First-principles data

At the r2SCAN meta-GGA level, Mg5Pt2 [Ibam] shows a shear modulus of 29.0 GPa, a Young's modulus of 77.7 GPa, a Poisson ratio of 0.34, a density of 6.69 g/cm³, a hydrostatic bulk modulus of 80.4 GPa and a universal anisotropy index of 0.63. At the r2SCAN meta-GGA level, orthorhombic CaAg₅Al₇ [Imm2, orthorhombic] shows a shear modulus of 52.6 GPa, a Young's modulus of 132 GPa, a Poisson ratio of 0.26, a density of 5.55 g/cm³, a hydrostatic bulk modulus of 91.8 GPa and a universal anisotropy index of 0.03. According to r2SCAN meta-GGA, cubic Ta₅Mn₂₄ [I-43m, cubic] has a shear modulus of 74.2 GPa, a Young's modulus of 172 GPa, a Poisson ratio of 0.16, a density of 9.00 g/cm³, a hydrostatic bulk modulus of 83.2 GPa and a universal anisotropy index of 0.31. According to r2SCAN meta-GGA, tetragonal CuGaAl₆ [P4/mmm, tetragonal] has a shear modulus of 35.1 GPa, a Young's modulus of 93.7 GPa, a Poisson ratio of 0.33, a density of 3.99 g/cm³, a hydrostatic bulk modulus of 94.0 GPa and a universal anisotropy index of 0.02.